Calculations on B$_{2}$Se$_{4}$Sr (space group No. 9) with DFT (r2SCAN) yield a largest longitudinal component of the piezoelectric stress tensor in any direction of 0.80 C/m², a maximum longitudinal piezoelectric strain coefficient of 14.0 pC/N, a maximum piezoelectric strain constant in shear of 32.3 pC/N, an absolute value of the hydrostatic piezoelectric charge coefficient of 8.2 pC/N, a longitudinal g$_{max}$ of 156 mV m/N and a highest thickness coupling coefficient k_t² of 6.7 %.
With r²SCAN+U and HSE06, we obtain for AsNi$_{2}$O$_{6}$Zn (space group No. 1) a largest longitudinal component of the piezoelectric stress tensor in any direction of 1.60 C/m², a maximum longitudinal piezoelectric strain coefficient of 13.9 pC/N, a maximum piezoelectric strain constant in shear of 26.7 pC/N, an absolute value of the hydrostatic piezoelectric charge coefficient of 3.5 pC/N, a longitudinal g$_{max}$ of 94.8 mV m/N and a highest thickness coupling coefficient k_t² of 7.3 %.
Calculations on rhombohedral gadolinium chromium borate with r²SCAN+U and HSE06 yield a largest longitudinal component of the piezoelectric stress tensor in any direction of 0.67 C/m², a maximum longitudinal piezoelectric strain coefficient of 6.1 pC/N, a maximum piezoelectric strain constant in shear of 15.2 pC/N, an absolute value of the hydrostatic piezoelectric charge coefficient of 0.0 pC/N, a longitudinal g$_{max}$ of 60.3 mV m/N and a highest thickness coupling coefficient k_t² of 1.3 %.
Calculations on GeMgNa$_{2}$O$_{4}$ (space group No. 7) with DFT (r2SCAN) yield a largest longitudinal component of the piezoelectric stress tensor in any direction of 0.92 C/m², a maximum longitudinal piezoelectric strain coefficient of 14.9 pC/N, a maximum piezoelectric strain constant in shear of 21.8 pC/N, an absolute value of the hydrostatic piezoelectric charge coefficient of 2.9 pC/N, a longitudinal g$_{max}$ of 207 mV m/N and a highest thickness coupling coefficient k_t² of 12.9 %.
With DFT (r2SCAN), we obtain for yttrium(III) formate (space group No. 160) a largest longitudinal component of the piezoelectric stress tensor in any direction of 0.35 C/m², a maximum longitudinal piezoelectric strain coefficient of 4.6 pC/N, a maximum piezoelectric strain constant in shear of 8.9 pC/N, an absolute value of the hydrostatic piezoelectric charge coefficient of 2.0 pC/N, a longitudinal g$_{max}$ of 67.1 mV m/N and a highest thickness coupling coefficient k_t² of 1.5 %.
Calculations on KAsSe2 (space group Cc) with r²SCAN+rVV10 and r²SCAN yield a largest longitudinal component of the piezoelectric stress tensor in any direction of 0.17 C/m², a maximum longitudinal piezoelectric strain coefficient of 7.6 pC/N, a maximum piezoelectric strain constant in shear of 15.5 pC/N, an absolute value of the hydrostatic piezoelectric charge coefficient of 10.7 pC/N, a longitudinal g$_{max}$ of 120 mV m/N and a highest thickness coupling coefficient k_t² of 1.1 %.
Calculations on LiZnP (space group F-43m) with DFT (r2SCAN) yield a largest longitudinal component of the piezoelectric stress tensor in any direction of 0.76 C/m², a maximum longitudinal piezoelectric strain coefficient of 6.2 pC/N, a maximum piezoelectric strain constant in shear of 10.7 pC/N, an absolute value of the hydrostatic piezoelectric charge coefficient of 0.0 pC/N, a longitudinal g$_{max}$ of 46.6 mV m/N and a highest thickness coupling coefficient k_t² of 2.9 %.
With DFT (r2SCAN), we obtain for CuPt-ordered AsGa$_{2}$P a largest longitudinal component of the piezoelectric stress tensor in any direction of 0.23 C/m², a maximum longitudinal piezoelectric strain coefficient of 1.7 pC/N, a maximum piezoelectric strain constant in shear of 3.0 pC/N, an absolute value of the hydrostatic piezoelectric charge coefficient of 0.1 pC/N, a longitudinal g$_{max}$ of 15.8 mV m/N and a highest thickness coupling coefficient k_t² of 0.3 %.
With DFT (r2SCAN), we obtain for CaLaAlO4 (space group I4mm) a largest longitudinal component of the piezoelectric stress tensor in any direction of 2.41 C/m², a maximum longitudinal piezoelectric strain coefficient of 19.4 pC/N, a maximum piezoelectric strain constant in shear of 20.3 pC/N, an absolute value of the hydrostatic piezoelectric charge coefficient of 3.9 pC/N, a longitudinal g$_{max}$ of 89.1 mV m/N and a highest thickness coupling coefficient k_t² of 13.3 %.
Calculations on B$_{6}$Mg$_{4}$O$_{12}$Se (space group No. 217) with DFT (r2SCAN) yield a largest longitudinal component of the piezoelectric stress tensor in any direction of 0.55 C/m², a maximum longitudinal piezoelectric strain coefficient of 3.2 pC/N, a maximum piezoelectric strain constant in shear of 5.5 pC/N, an absolute value of the hydrostatic piezoelectric charge coefficient of 0.0 pC/N, a longitudinal g$_{max}$ of 42.5 mV m/N and a highest thickness coupling coefficient k_t² of 1.4 %.
With DFT (r2SCAN), we obtain for BiS$_{3}$Sc (space group No. 161) a largest longitudinal component of the piezoelectric stress tensor in any direction of 1.93 C/m², a maximum longitudinal piezoelectric strain coefficient of 23.8 pC/N, a maximum piezoelectric strain constant in shear of 40.1 pC/N, an absolute value of the hydrostatic piezoelectric charge coefficient of 23.3 pC/N, a longitudinal g$_{max}$ of 59.0 mV m/N and a highest thickness coupling coefficient k_t² of 9.7 %.
With DFT (r2SCAN), we obtain for Zr3O3N2 (space group Cm) a largest longitudinal component of the piezoelectric stress tensor in any direction of 0.30 C/m², a maximum longitudinal piezoelectric strain coefficient of 2.2 pC/N, a maximum piezoelectric strain constant in shear of 4.3 pC/N, an absolute value of the hydrostatic piezoelectric charge coefficient of 1.3 pC/N, a longitudinal g$_{max}$ of 14.0 mV m/N and a highest thickness coupling coefficient k_t² of 0.2 %.